Within r²SCAN, PdTh2 (I4/mcm, #140) is found to have a width of the hyperbolic range of photon energy of 0.00 eV, a chroma C* of 2, a lightness L* of 88, a redness a* of -1, a yellowness b* of 2 and a least plasma energy over polarisations of 3.81 eV.
InMg2O6Sb (R3, #146) was studied in r²SCAN, with polar phonons by Feynman's polaron, where its mass of the electrons' large polaron equals 0.429 mₑ.
ScSe (P63/mmc, #194) (in the ScTe lattice) was studied in PET-OMAD-S (machine-learned potential), where its elastic constant C44 equals 27.95 GPa, its Poisson's ratio (Hill average) equals 0.196, its longitudinal speed of sound in a polycrystal equals 3.774 km/s, its transverse speed of sound in a polycrystal equals 2.320 km/s and its elastic Debye temperature equals 262.3 K.
Within linear response in PBEsol, Ac2IP (R-3m, #166) is found to have an electron-phonon coupling λ of 0.25.
Within r²SCAN, harmonic, IrSiTh (P63/mmc, #194) is found to have a lowest optical phonon at Γ (negative if imaginary) by r2SCAN of 64 cm⁻¹, a highest phonon at Γ without the LO shift by r2SCAN of 339 cm⁻¹, a lowest phonon among the waves that double the cell (negative if imaginary) by r2SCAN of 27 cm⁻¹, a most imaginary phonon (negative, or 0 if there is none) by r2SCAN of 0 cm⁻¹, a top of the phonon spectrum by r2SCAN of 358 cm⁻¹ and a mean phonon frequency by r2SCAN of 147 cm⁻¹.
Within PBE, a (10-10) slab of wurtzite AsIn (P63mc, #186) (3.8 Å thick film) is found to have a surface energy of 0.3 J/m². In the lab, AsIn (F-43m) shows a surface energy of 0.43 J/m² (single crystal, (110) face, indentation).
Within PBEsol, AuInPd2 (P-3m1, #164) (remark: doubtful) is found to have a density of states within about 0.2 eV of the Fermi level of 0.431 states/eV per atom and a mean Fermi velocity of 6.520 10⁵ m/s.
Within r²SCAN, CuO6RaSi2 (P4/mmm, #123) is found to have a density of 5.03 g/cm³ and a cohesive energy of 5.83 eV/atom.
AgCu2Sn (P-6m2, #187) was studied in PET-OMat-S (machine-learned potential), where its lowest optical phonon at the zone centre (negative if imaginary) equals 96.56 cm⁻¹.
The (11-20) surface of InGaSbAs (R3m) (6.5 Å film) was studied in PBE+D3(BJ), where its surface ionization energy equals 4.7 eV.
FeMn2Ni4Pt (P4mm, #99) was studied in PBE, where its magnetic moment equals 1.6 μB per atom.
GaIY (P-3m1, #164) was studied in isotropic Eliashberg theory in PBEsol, where its superconducting temperature by isotropic Eliashberg theory equals 0.0 K.
Within TPSS, BGaNP (P3m1, #156) (biaxially strained by +2.4% in the (0001) plane) is found to have a hole mass (harmonic mean over directions) of 0.375 m_e, an energy relative to the unstrained cell of 15.78 meV/atom and a mean in-plane stress, positive in tension of 8.816 GPa.
Within r²SCAN+rVV10, K3Ni2O4 (Cmcm, #63) is found to have a density of 3.54 g/cm³, an energy above competing phases of -29 meV/atom, a cohesive energy of 4.10 eV/atom and a states at Fermi level of 0.45 per eV per atom.
AsKPt4 (Cmcm, #63) was studied in r²SCAN, where its formation energy equals -0.2 eV per atom.
Within r²SCAN, AlFO4Sr3 (I4/mcm, #140) is found to have a magnetic moment of 0.0 μB per atom.
Within PBEsol, AuRu (P-6m2, #187) is found to have a volume of 15 Å³ per atom.
Within PBEsol, La13Rh4Sb9Se4 (R3, #146) is found to have a density of 6.92 g/cm³ and a states at Fermi level of 0.29 per eV per atom.
Within PBE, Al4Pt4Y3 (Immm, #71) is found to have a formation energy of -1.1 eV per atom.
Within PBEsol+D3(BJ), β-N3Na (under 10 GPa pressure) is found to have an electron effective mass of 1.27 electron masses.
Within r²SCAN, CrO2 (I-42d, #122) is found to have a density of 2.77 g/cm³, an energy above competing phases of 251 meV/atom and a cohesive energy of 4.99 eV/atom. Experiment gives CrO2 (P42/mnm) a density of 4.9 g/cm³ and a cohesive energy of 5.16 eV per atom.
Within LDA, the (11-20) surface of InGaNAs (R3m) (7.1 Å film) is found to have a surface electron affinity of 4.5 eV.
Within optB88-vdW, Hg3S4Tl2 (C2, #5) is found to have a magnetic moment of 0.0 μB per atom.
YSI (Pmmn) was studied in r²SCAN+D4, where its electron effective mass equals 1.49 electron masses.
F2OV (Fdd2, #43) was studied in PBE, where its largest atomic moment equals 0.70 μB, its magnetisation equals 0.17 T and its lead of parallel spins over the best other order equals 3 meV per magnetic atom.
NaO6OsPbTi (F-43m, #216) was studied in r²SCAN+rVV10, where its magnetic moment equals 0.0 μB per atom.
C2MnO5 (C2, #5) was studied in PBE, where its formation energy equals -1.3 eV per atom.
Ag2CdS2 (P-3m1, #164) was studied in PBEsol, where its density equals 6.813 g/cm³, its mean distance to the nearest neighbour equals 2.641 Å, its lattice constant a equals 4.034 Å, its lattice constant c equals 6.784 Å and its mean distance from the Cd site to its 6 nearest neighbours equals 2.742 Å.
AgCl3Pb (R3c, #161) was studied in r²SCAN+rVV10, where its calculated band gap equals 3.2 eV.
Within r²SCAN, BeNiP2Ti2 (Pmn21, #31) is found to have a calculated band gap of 0.0 eV.
BiBrCl2 (Immm, #71) was studied in r²SCAN+D4, where its electron effective mass equals 0.18 electron masses.
CI2Lu2 (Ibam, #72) was studied in r²SCAN+rVV10, where its magnetic moment equals 0.0 μB per atom.